DFT results

At the r2SCAN meta-GGA level, ZrRuO4 [P2_12_12] shows a crystallographic density Dx of 6.11 g cm⁻³, a formation energy with respect to competing phases of 133 meV/atom and a cohesive energy of 6.23 eV atom⁻¹.
At the r²SCAN+rVV10 level, C14H14CdO8 [P-1] shows an elastic stiffness C24 of -7.6 GPa, an elastic stiffness C25 of 1.3 GPa, an elastic stiffness C26 of -1.1 GPa, an elastic stiffness C34 of -25.8 GPa, an elastic stiffness C35 of 1.8 GPa and an elastic stiffness C36 of -1.1 GPa.
According to r2SCAN meta-GGA, Ru3Ir [Pmm2] has a λ at the reflectance dip of 700 nm and a R at the reflectance dip of 65 %.
According to r2SCAN meta-GGA, TaCo4Ir [F-43m] has a magnetic moment of 1.2 μ_B/atom.
According to r2SCAN meta-GGA, Na2Cu2TeO6 [C2/m] has a shear modulus μ of 46.6 GPa, an E of 116 GPa, a Poisson ratio (ν) of 0.25, a crystallographic density Dx of 4.88 g cm⁻³, an inverse volume compressibility of 68.9 GPa and an AU of 1.2.
According to r2SCAN meta-GGA, melilite-type distrontium zinc disilicate has a principal EFG component Vzz at the Sr site of -5.44 ×10²¹ V/m², an asymmetry parameter of the electric field gradient at Sr of 0.02, an abs(CQ) for Sr of 40.1 MHz, a highest pure quadrupole resonance frequency of strontium of 6.68 MHz, a principal EFG component Vzz at the Zn site of 3.86 ×10²¹ V/m² and an asymmetry parameter of the electric field gradient at Zn of 0.00.
At the TPSS level, PbSiCSn [Pmm2] (remark: doubtful) shows a density of states N(E) averaged over approximately EF ± 0.2 eV of 0.337 states/eV per atom.
According to HSE06 + spin-orbit coupling, an AlAsSb (Sb content 87.5%)/AlGaSb (Al content 93.75%) heterostructure, (110) orientation, at the in-plane lattice constant of AlAs0.125Sb0.875 has a conduction band offset Ec(second layer) − Ec(first layer) of 0.000 eV, a valence band offset Ev(first layer) − Ev(second layer) of -0.135 eV, a calculated band gap of the first layer of 1.518 eV and a calculated band gap of the second layer of 1.383 eV.
According to r²SCAN+rVV10, a P6_3/mmc Os(0001)/Pn-3m SiC2N4(111) junction has a shortest nearest-neighbor distance across the interface of 2.17 Å.
At the r2SCAN meta-GGA level, Pt2AlCrO8 [Immm] (300 K) shows a 100 × F_cubic/F_harmonic at classical thermal displacements of 11, a percent 4-phonon contribution to τ⁻¹ of heat-carrying phonons of 2 and a percent of lattice heat conduction due to interband phonon tunneling of 0.00.
According to r²SCAN+rVV10, La5ZnSe4 [I4/m] has an E_f of -1.9 eV atom⁻¹.
At the r2SCAN meta-GGA level, the (10-10) face of Zr3C2S [P6_3/mmc] (terminated by 0.5 S (out of ZrS), with Zr (out of ZrC), C (out of ZrC), ZrS0.5 (out of ZrS) and ZrC beneath) shows a half the trace of the surface stress tensor (tensile positive) of 2.3 N/m.
At the r2SCAN meta-GGA level, Ni2MnTe3 [C2/m] shows a N_3d(EF) of Ni in states/(eV·Ni atom) of 0.88, a N_3d(EF) of Mn in states/(eV·Mn atom) of 0.36, a N_5s(EF) of Te in states/(eV·Te atom) of 0.018 and a N_5p(EF) of Te in states/(eV·Te atom) of 0.52.
At the r2SCAN meta-GGA level, Y5Al3 [P6_3/mcm] shows a principal EFG component Vzz at the Al site of 2.52 ×10²¹ V/m², an asymmetry parameter of the electric field gradient at Al of 0.32, an abs(CQ) for Al of 8.95 MHz and a highest pure quadrupole resonance frequency of aluminum of 2.63 MHz.
At the vdW-DF-cx level, PbB2Te4 [I422] (remark: doubtful: it includes the strain energy of another functional's geometry) shows an E_f of 0.1 eV atom⁻¹.
At the r2SCAN meta-GGA level, RbCO2N5 [Cc] shows an electron Fröhlich coupling constant of 18.4, a Fröhlich coupling constant α for holes of 25.4 and an average ħω_LO of 18 meV.
At the TASK level, Al5P3BiSb [R3m] (+3.6% shear strain between [1-100] and [0001]) shows a calculated energy gap of 0.3 eV.
According to r²SCAN+U, scaled to measurement, CaSnTeO6 [P312] (ion: Mn2+) has a Mn²⁺ luminescence energy from r2SCAN+U of 2.48 eV.
According to r2SCAN meta-GGA, Ag2Ni3Mn3FePd(AsO4)2(PO4)4 [C2] has an E_f of -1.7 eV atom⁻¹.
At the HSE06 hybrid DFT level, Y2Si3O3N4 [P-42_1m] shows a calculated Eg (direct) of 4.80 eV and a calculated band gap including spin-orbit coupling of 4.10 eV.
According to r2SCAN meta-GGA, Cu2AuGeS4 [I-42m] has a Ge–S nearest-neighbor distance of 2.25 Å, a Cu–S nearest-neighbor distance of 2.28 Å and an Au–S nearest-neighbor distance of 2.47 Å.
According to r2SCAN meta-GGA, the Mn-on-Al or Mn-on-Ga substitutional defect at the interface of AlAs on (001) GaAs (sheet concentration of 1.56×10¹⁴ atoms/cm²) has a relative energy (Ga site in bulk-like GaAs vs. main interface site) of -0.03 eV, an energy on the Ga site in the eighth atomic layer of GaAs relative to the main interface site of -0.02 eV, a ΔE vs. main interface site (Ga site, GaAs atomic layer 4) of 0.00 eV, an energy for Ga-site substitution in the second GaAs atomic layer with respect to the main interfacial site of 0.01 eV, an energy on the Al site in the first atomic layer of AlAs relative to the main interface site of 0.03 eV and a relative energy (Al site in bulk-like AlAs vs. main interface site) of 0.09 eV.
According to r²SCAN+rVV10, the (101) face of La2Te [I4/mmm] (terminated by a half layer of La, with La and Te beneath) has a half the trace of the surface stress tensor (tensile positive) of 1.0 N/m.
According to r2SCAN meta-GGA, a random substitutional alloy of Ti3.75Mn1.25Ge3 [P6_3/mcm] has a mixing energy of 14.4 meV/atom, an Ω (regular solution model) of 0.123 eV per shared site, a total spin moment per atom of 0.49 μ_B/atom, a crystallographic density Dx of 6.15 g cm⁻³ and an excess volume relative to Vegard's law of 1.4 %.
According to r2SCAN meta-GGA, DyMoO4F [P2_1/c] has an average phonon frequency of the Dy atoms of 135 cm^-1, an average phonon frequency of the Mo atoms of 299 cm^-1, an average phonon frequency of the O atoms of 449 cm^-1 and an average phonon frequency of the F atoms of 287 cm^-1.
According to r²SCAN+rVV10, Ba4BiAsBr2 [P2/m] has a mean net atomic charge of Ba from Bader analysis of 1.35 e, a mean net atomic charge of Bi from Bader analysis of -1.78 e, a mean net atomic charge of As from Bader analysis of -1.89 e and a mean net atomic charge of Br from Bader analysis of -0.87 e.
According to AFQMC on the volume (with the RPA's size correction and r²SCAN's curve), baddeleyite-type lutetium oxide fluoride has a bulk modulus from auxiliary-field quantum Monte Carlo of 128 GPa and an AFQMC equilibrium volume of 13.70 Å³ per atom.
At the r²SCAN+rVV10 level, an Ir(111) coating on TiSi-terminated Ti5Si3(0001) (remark: this method failed its lab check) shows an interfacial work of separation of 5.43 J/m2 and an adhesion work (no more than twice the surface energy of the metal) of 5.43 J/m2.
According to r²SCAN + spin-orbit coupling, n-type carriers in BaInGeF [P4/nmm] (remark: The undoped crystal's own electrons and holes change the coefficient by 10 μV/K or more up to 10²⁰ per cm³ at 300 K, up to 10²⁰ at 600 K and up to 10²¹ at 900 K, and the second set's often at heavier doping and lower temperature too. Those values, of which some even have their sign reversed, hang on the overlap, and on giving electrons and holes the same relaxation time. r2SCAN can close a real gap. HSE06 gives these bands no gap) has a thermoelectric power (TEP) at 600 K with doping of 1e+18 per cubic centimetre of 7 μV/K and a thermoelectric power (TEP) at 600 K with doping of 1e+19 per cubic centimetre of 7 μV/K.
According to r2SCAN meta-GGA, Ti4SbAsN2 [P-6m2] has a Ti–N nearest-neighbor distance of 2.12 Å, a Ti–As nearest-neighbor distance of 2.61 Å and a Ti–Sb nearest-neighbor distance of 2.85 Å.
At the DFT (PBEsol) level, Mn5Zn [Cmmm] (on the lattice of Mn5Al) shows a bulk modulus B0 of 209 GPa.
At the r²SCAN+U level, CaLaAgFeO6 [Pc] shows an elastic stiffness C11 of 168 GPa, an elastic stiffness C12 of 62.2 GPa, an elastic stiffness C13 of 96.8 GPa, an elastic stiffness C22 of 98.4 GPa, an elastic stiffness C23 of 101 GPa and an elastic stiffness C33 of 248 GPa.